Computed values

## FeMn₂Pt (P4/mmm)
PBEsol results
remark: doubtful
lowest zone-center optical phonon frequency (negative if imaginary): 125.2 cm-1

## Sc₅As₃ (Pnma)
r2SCAN results
ρλ product along the least favorable axis: 53.6 ×10⁻¹⁶ Ω m²

## Ca₂VO₄Cl (Pbcm), H interstitial (Hᵢ)
HSE06 results
(+/0) CTL above the VBM: 3.07 eV
(+/0) CTL below the CBM: 1.86 eV
(0/-) CTL above the VBM: 4.68 eV
(0/-) CTL below the CBM: 0.25 eV

## Sc₃Zr₅N₈ (R-3m)
r2SCAN results
shortest Sc–N bond length: 2.27 Å
shortest Zr–N bond length: 2.28 Å

## strontium cobalt vanadate (SrCo₂V₂O₈) (I4₁cd)
r2SCAN+U results
average Bader volume per Sr atom: 17.2 Å3
average Bader volume per Co atom: 8.8 Å3
average Bader volume per V atom: 7.4 Å3
average Bader volume per O atom: 13.7 Å3

## α-sodium azanide (101) surface, top layer H, then Na, from the bulk band edges
HSE06 results
VBM depth below vacuum: 4.88 eV

## Cr2Rh (Fd-3m), Ni substituting for Cr, 1 in 16
MS0 results
substitution energy E_sub: 0.42 eV

## Pd2P4SO11 (P2)
PBEsol results
low-frequency dielectric constant: 5.4

## C₁₆H₈F₆O₂ (P2₁/c)
r2SCAN+rVV10 results
number of 2p electrons per fluorine atom in filled states: 5.1
barycentre of the filled part of the F 2p band referenced to the valence band edge Ev: -6.19 eV

## Ga3AlN2As2 (Pm), +1% biaxial strain in the (001) plane
PBEsol results
volume per atom: 16.3 Å³/atom

## Ti3V2Co3 (Immm)
MACE-MPA-0 (machine-learned potential) results
lowest zone-center optical phonon frequency (negative if imaginary): 94.85 cm-1

## K₆Fe₂O₅ (Cm), Cl-on-O substitution (Cl(O)) (site 2 of 3), 1-in-10 replacement
PBEsol results
calculated largest energy gap near the Fermi level: 0.719 eV
calculated occupied-unoccupied gap: 0.719 eV

## C₁₀H₄Cl₈N₂Zn (P4₂nm)
r2SCAN+rVV10 results
slope of Eg versus pressure: -97.0 meV/GPa
calculated ∂Eg/∂(ln V): 1.26 eV
calculated volume deformation potential of the minimum direct band gap: 0.78 eV
bulk modulus under hydrostatic loading: 13.0 GPa

## Bi₄FeAl₇O₁₈ (P2)
r2SCAN+U results
energy above the convex hull: 7 meV atom⁻¹
density ρ: 6.22 g/cc
formation energy per atom including spin-orbit coupling: -2.540 eV/atom

## Ti₂AlN (P6₃/mmc), dilute limit of Mn doping
r2SCAN results
remark: it replaces Al
dissolution energy at saturation: 0.25 eV
solute-induced volume change: 0.6 Å³ per solute atom
μ_solute: 3.8 μ_B

## Tm₃Fe₂Ge₃ (Cmcm)
r2SCAN results
DOS at the Fermi level: 0.46 per eV per atom

## Ga₄SnO₈ (C2/m)
PBEsol results
lowest zone-center optical phonon frequency (negative if imaginary): 102.2 cm-1
orientationally averaged electronic relative permittivity εr,∞: 4.021
mean long-wavelength refractive index: 2.005

## CaY2ZrO6 (R3), Gd on Ca's site
r2SCAN with HSE06 band edges results
unpaired electron count excluding 4f shells at charge +1: 0.00
unpaired electron count excluding 4f shells at charge 0: 1
unpaired electron count excluding 4f shells at charge -2: 1

## Lu(SeO3)Cl (Pnma), at 600 K
r2SCAN results
50% quantile of the κL-weighted phonon frequency distribution: 45 cm-1
90% quantile of the κL-weighted phonon frequency distribution: 171 cm-1

## Sr₄AsPBr₂ (P2/m), at T = 600 K
r2SCAN+rVV10 results
a-axis κph within one 100 nm crystallite: 0.93 W m⁻¹ K⁻¹
phonon thermal conductivity in the b direction inside one 100 nm grain: 1.0 W m⁻¹ K⁻¹
lattice thermal conductivity κL of an individual 100 nm crystallite along the c axis: 0.62 W m⁻¹ K⁻¹

## AgPd₂Te₄ (Fd-3m)
r2SCAN+rVV10 results
number of 4d electrons per silver atom in filled states: 9.8
centroid of the occupied Ag 4d PDOS (EF = 0): -4.80 eV
number of 4d electrons per palladium atom in filled states: 9.1
centroid of the occupied Pd 4d PDOS (EF = 0): -3.92 eV
number of 5s electrons per tellurium atom in filled states: 1.8
centroid of the occupied Te 5s PDOS (EF = 0): -11.80 eV

## AgIn(SO4)2 (C2/m), interstitial H, in the growth that favours it most
r2SCAN with HSE06 band edges results
formation energy (EF = Eg/2): 1.26 eV

## magnesium monoxide (MgO), B-Sc pair (B(Mg)–Sc(Mg))
HSE06 results
remark: B_Mg–Sc_Mg(-2) has rearranged away from the named sites
magnetic moment (q = -2): 0 μ_B

## Ca4CdPb2 (R-3m)
PBEsol+D3(BJ) results
volume per atom: 29.3 Å³/atom

## ZnO(11-20)/CuAlS₂(101) interface
r2SCAN+rVV10 results
interfacial work of separation: 1.22 J/m^2
minimum distance across the interface d_min: 1.73 Å
interface dipole potential step ΔV: -0.805 eV

## C₄H₅AgN₄S₂ (P-1)
r2SCAN+rVV10 results
45 component of the elastic stiffness tensor in Voigt notation: -0.7 GPa
46 component of the elastic stiffness tensor in Voigt notation: -0.3 GPa
56 component of the elastic stiffness tensor in Voigt notation: -3.8 GPa

## Sr2Ag6P5 (I4/mmm)
r2SCAN results
DOS at the Fermi level: 0.19 per eV per atom

## AgGeF₅ (C2/c)
r2SCAN results
formation energy: -2.25 eV/atom

## tetragonal ZrO₂(100)/ferroelectric orthorhombic HfO₂(110) interface, coincidence cell 2
r2SCAN+rVV10 results
interfacial work of separation: 3.86 J/m^2
minimum distance across the interface d_min: 2.11 Å
interface dipole potential step ΔV: -0.487 eV

## BaSr2Hg4 (Immm), -1.5% biaxial strain in the (001) plane
HSE06 results
volume per atom: 33.4 Å³/atom

## In₄Ga₂Se₅S (P3m1), +2.4% [1-100] uniaxial strain
B3PW91 results
calculated lowest direct bandgap: 1.315 eV

## Mg₃Pt₃Al (Cmmm)
r2SCAN results
imaginary part of the dielectric constant due to interband transitions at 3 eV: 7.9
imaginary part of the dielectric constant due to interband transitions at 5 eV: 5.5